[r2SCAN meta-GGA] cubic calcium pyrotantalate (Fd-3m): r²SCAN-calculated energy gap at 300 K = 2.14 eV